Calculated properties

[PET-OMat-S (machine-learned potential)] CuNi2Sn (space group P4/mmm, tetragonal): unit-cell volume = 53.33 Å³, number of formula units Z = 1
[PBEsol] InNa4S8ScY2 (space group C2/m, monoclinic): cell volume V = 677.2 Å³, number of formula units Z = 2, volume per atom = 21.16 Å³
[r2SCAN] O6SrV2 (space group C2/m, monoclinic): cell volume (18 atoms) = 276.7 Å³, volume per atom = 15.37 Å³
[r2SCAN+U] KCrF4 (space group Cmcm): volume of the unit cell = 357.6 Å³, number of formula units Z = 4
[SevenNet-0 (machine-learned potential)] Al4CaO7 (space group C2/c, monoclinic): volume of the unit cell (48 atoms) = 614.1 Å³
[PBEsol] Fe7InN2 (space group P4/mmm, tetragonal): cell volume (Z = 1) = 107.6 Å³, volume per atom = 10.76 Å³
[MACE-MPA-0+D3(BJ) (machine-learned potential)] AuLa2LiO2Te2 (space group P-4m2, tetragonal): cell volume = 166.9 Å³, number of atoms in the cell = 8
[r2SCANh] BaCuSb (space group P63/mmc): conventional cell volume = 175.5 Å³, number of atoms in the cell = 6